Simulation summary

r2SCAN+rVV10 predicts that P63mc CdS(10-10) on P-3m1 La2O2S(0001) has an ideal work of separation (W_sep) of 0.894 J/m², a shortest nearest-neighbour distance across the interface of 2.25 Å and a dipole-induced potential shift at the interface of 1.63 eV.
r2SCAN+U predicts that TlFeBr2F in P4/mmm has a net spin moment of 0.00 μB per atom.
r2SCAN predicts that Mg4TiTa3N8 in R-3m has a volume-normalised absorption cross-section of a small spherical particle in water over 400–700 nm of 6.2 μm²/μm³ and a volume-normalised absorption cross-section of a small spherical particle in water over 700–1350 nm of 23 μm²/μm³.
r2SCAN+rVV10 gives K8Ag4InAl3As8 in P222 a decomposition energy ΔEd (compound minus competing phases) of 18 meV atom⁻¹.
r2SCAN shifted to the HSE06 gap predicts that cubic perovskite RbZnF3 has a photon energy at which the direct absorption coefficient reaches 10 μm⁻¹ of 8.07 eV, a coefficient of direct absorption for 589 nm light of 0.00 per μm and an ideal PCE at 0.5 μm absorber thickness (direct transitions only) of 0.0 %.
r2SCAN gives Rb5AgP2 in R-3m a net spin moment of 0.00 μB per atom.
r2SCAN+rVV10 predicts that Tl3Y3NpSe8 in R-3m has an E above hull of 22 meV atom⁻¹, an E_coh of 4.70 eV atom⁻¹, a theoretical density of 6.38 g/cm³ and a formation energy with SOC of -1.560 eV atom⁻¹.
r2SCAN predicts that the (120) FeNi2Ge3 surface in Pnma has an E_vac − EF of 4.69 eV.
HSE06 gives Rb2Zn3BeF12 in R-3m a computed energy gap for one spin direction of 8.04 eV.
HSE06+SOC gives GeTe in Pnma a σ/τ (undoped, 300 K) of 0.00027 ×10¹⁸ per Ω m s, a σ/τ (undoped, 600 K) of 0.075 ×10¹⁸ per Ω m s and a σ/τ (undoped, 900 K) of 0.63 ×10¹⁸ per Ω m s.
r2SCAN gives Ca8Au2Bi in C2/m a volume-normalised absorption cross-section of a small spherical particle in water over 400–700 nm of 35 μm²/μm³ and a volume-normalised absorption cross-section of a small spherical particle in water over 700–1350 nm of 6.8 μm²/μm³.
OFR2 predicts that La2Pd4InSi3 in P-4m2 has a near-Fermi-level density of states (DOS, window half-width ≈ 0.4 eV) of 0.565 states/eV per atom.